DFT-r2SCAN gives MgRh6P4 [P-6m2] a unit-cell volume (Z = 1) of 151.0 Å³. optPBE-vdW gives lead(II) bromide [P4_2/mnm, no. 136] a unit cell volume of 237.6 Å³, a number of formula units Z of 2 and a volume per atom of 39.60 Å³. DFT-PBEsol predicts that magnesium sulphide [Pmmn, no. 59] has a unit-cell volume (Z = 6) of 291.7 Å³ and a volume per atom of 24.31 Å³. r2SCAN+rVV10 gives LiSrSb2 [P4/nmm, no. 129] a unit cell volume (Z = 2) of 228.0 Å³. DFT-PBEsol gives barium trisulfide [P-42_1m, no. 113] a volume of the unit cell of 189.2 Å³, a number of formula units Z of 2 and a volume per atom of 23.65 Å³. WC predicts that K2LiBi [Cmcm, no. 63] has a volume of the conventional unit cell of 587.7 Å³ and a number of atoms in the cell of 16. DFT-r2SCAN gives InScO3 [R3c, no. 161] a volume of the unit cell (hexagonal axes, Z = 6) of 369.2 Å³. SevenNet-0 (machine-learned potential) gives γ-CuTi-type ZrAg a cell volume of 82.16 Å³, a number of formula units Z of 2 and a volume per atom of 20.54 Å³. SevenNet-l3i5 (machine-learned potential) predicts that Hf2TaNb3N6 [R32, no. 155] has a unit-cell volume (hexagonal axes) of 402.5 Å³ and a number of formula units Z of 3. DFT-r2SCAN predicts that Ta3WMo [C2/m] has a conventional cell volume (20 atoms) of 340.0 Å³. rVV10 predicts that GeH3Br [Cmc2_1, no. 36] has a conventional cell volume (Z = 4) of 337.5 Å³ and a volume per atom of 16.88 Å³. DFT-r2SCAN predicts that Mn2CoGe [I-4m2, no. 119] has a unit cell volume (8 atoms) of 99.60 Å³. DFT-PBEsol predicts that CeSeF [P6_3/mmc, no. 194] has a unit cell volume of 116.5 Å³ and a number of atoms in the cell of 6. r2SCAN+rVV10 gives hafnium disulphide [P6_3/mmc, no. 194] a unit cell volume of 133.9 Å³, a number of formula units Z of 2 and a volume per atom of 22.31 Å³. DFT (LDA) gives half-Heusler lithium zinc phosphide a unit cell volume (12 atoms) of 175.3 Å³. PET-OMat-S (machine-learned potential) gives NiAg5In4 [C2/m, no. 12] a cell volume of 426.3 Å³ and a number of atoms in the cell of 20. r2SCAN+rVV10 predicts that LaMg2MnGaP4 [Pnma, no. 62] has a volume of the unit cell of 824.8 Å³, a number of atoms in the cell of 36 and a volume per atom of 22.91 Å³. DFT-PBEsol gives LaYSc2O6 [P4/mmm] a cell volume of 128.2 Å³, a number of atoms in the cell of 10 and a volume per atom of 12.82 Å³. r2SCAN+rVV10 predicts that zirconium carbosulfide MAX phase has a volume of the conventional unit cell of 123.3 Å³ and a number of formula units Z of 2. PET-MAD-S 1.6+D3(BJ) (machine-learned potential) gives C36H30N4 [P-1, no. 2] (remark: doubtful: the cell isn't fully relaxed) a unit-cell volume (70 atoms) of 690.7 Å³ and a volume per atom of 9.867 Å³. DFT-r2SCAN predicts that RaBaSiO4 [Pnma, no. 62] has a cell volume (28 atoms) of 461.7 Å³. DFT-PBE gives NdAuGe [P6_3mc, no. 186] a unit cell volume of 137.5 Å³, a number of atoms in the cell of 6 and a volume per atom of 22.91 Å³. DFT-r2SCAN gives InGaY2N4 [P-42m, no. 111] a volume of the conventional unit cell of 125.9 Å³ and a number of atoms in the cell of 8. DFT-r2SCAN gives Lu2BeO4 [P21/m] a unit-cell volume (14 atoms) of 172.9 Å³ and a volume per atom of 12.35 Å³.